First-principles data

formula, symmetry, method, result
GeBr4, P-43m, r²SCAN+rVV10, unit cell volume (Z = 1) 172.6 Å³
Cu4Ni, "I4/mmm, #139", PBEsol, unit cell volume 111.1 Å³; number of atoms in the cell 10; volume per atom 11.11 Å³